First-principles data

Calculations on holes in sulfur trioxide (SO₃) [P2₁/c] with HSE06 + SOC yield a maximum power factor per unit relaxation time (PF/τ) at room temperature of 7.3 ×10¹⁰ W/(m K² s), a maximum power factor per unit relaxation time (PF/τ) at 600 K of 12 ×10¹⁰ W/(m K² s) and a maximum power factor per unit relaxation time (PF/τ) at 900 K of 12 ×10¹⁰ W/(m K² s).

Calculations on NiUS₃ (nickel uranium sulfide) [Pnma] with DFT-r2SCAN yield a magnetic moment per atom of 0.40 μ_B/atom.

With r2SCAN+U, we obtain for FeScTeO₆ [P4₂nm] an electron effective mass for density of states calculations of 8.1 m₀, an effective DOS Nc (T = 300 K) of 5.8e+20 per cm³, an E(next same-spin CB) − E(lowest CB) of 0.05 eV, a hole effective mass of 2.0 m₀, a DOS effective mass m*_DOS (holes) of 1.9 m₀ and a valence-band effective DOS at room temperature of 6.6e+19 per cm³.

With DFT-r2SCAN, we obtain for Ag7Al [P4/mmm] a Fermi-level DOS projected onto Ag 4d orbitals (per eV per Ag atom) of 0.046 and a Fermi-level DOS projected onto Al 3p orbitals (per eV per Al atom) of 0.55.

With DFT-r2SCAN, we obtain for TiSiS [P4/nmm] a plasma energy ħω_p of 2.26 eV, an RMS Fermi velocity of 3.75 ×10⁵ m/s, a product of resistivity and mean free path of 39.4 ×10⁻¹⁶ Ω m², a smallest principal plasma frequency of 0.97 eV, a largest intraband plasma frequency of 2.68 eV and a ρλ along the most favorable axis of 28.8 ×10⁻¹⁶ Ω m².

Calculations on Cd₂OSe (102) [I4̄2d] (top layer Cd, then Cd₂O₂Se₂, from the bulk band edges) with DFT-HSE06 yield a conduction band minimum below the vacuum level of 5.32 eV.

With r2SCAN+rVV10, we obtain for PtPO₂F₆ [Cmmm] a mean density of states in a window of roughly ±0.2 eV centred on EF of 0.359 states/eV per atom, an electron spin polarization in an energy window around EF of -95.85 % and a highest spin moment of any atom of 0.392 μB.

With DFT-r2SCAN, we obtain for Nb12IrIn3 [Pmmm] a Fermi-level DOS projected onto Nb 4d orbitals (per eV per Nb atom) of 1.05, a Fermi-level DOS projected onto Ir 5d orbitals (per eV per Ir atom) of 0.30, a Fermi-level DOS projected onto In 5s orbitals (per eV per In atom) of 0.031 and a Fermi-level DOS projected onto In 5p orbitals (per eV per In atom) of 0.25.

Calculations on AuSb5 [C2/m] with r2SCAN+rVV10 (remark: metallic, and in good metals electrons carry most of the heat) yield a B/G of 2.47, a compressional wave velocity of 3.51 km/s, a transverse acoustic velocity of 1.80 km/s, an average sound velocity of 2.01 km/s, a Debye temp. of 200 K and a lower limit of lattice thermal conductivity of 0.44 W/m-K.

With r2SCAN + SOC, we obtain for Mg6MnSe8 [Fm-3m] a μ_orb of Mn (spins ∥ c) of 0.026 μB and an orbital moment of Mn for a-axis magnetisation of 0.026 μB.

Calculations on intermetallic HfCu₂ [P6/mmm] with DFT-r2SCAN yield a ΔEf of -0.14 eV/atom.

Calculations on Cr₂IrC (chromium iridium carbide) [R3m] with DFT-r2SCAN yield a largest sphere-integrated spin magnetisation of 1.63 μB.

Calculations on intermetallic La₂Co₃Ni [R3̄m] with DFT-r2SCAN (remark: metallic, and in good metals electrons carry most of the heat) yield a B/G of 2.82, a compressional wave velocity of 3.91 km/s, a transverse acoustic velocity of 1.92 km/s, an average sound velocity of 2.16 km/s, a Debye temp. of 251 K and a lower limit of lattice thermal conductivity of 0.66 W/m-K.

With r2SCAN+rVV10 with HSE06 band edges, we obtain for Ama2 Sr2GeSe4(010) on Pm-3m BaSnO3(110) a valence band offset Ev(Sr₂GeSe₄) − Ev(BaSnO₃) of 2.56 eV and a conduction band offset Ec(Sr₂GeSe₄) − Ec(BaSnO₃) of 2.60 eV.

With DFT-r2SCAN, we obtain for TiRhNi2 [P4/mmm] a mean density of states in a window of roughly ±0.4 eV centred on EF of 0.516 states/eV per atom, an electron spin polarization in an energy window around EF of -47.53 %, a largest normal-mode wavenumber at the simulation cell's Brillouin-zone center of 279.7 cm-1 and a highest spin moment of any atom of 0.406 μB.

Calculations on W₃Si₂ (tungsten silicide) [P4/mbm] (ε_biax = -1% in the (001) plane) with DFT-r2SCAN yield a strain along the (001) plane normal of 1.196 %.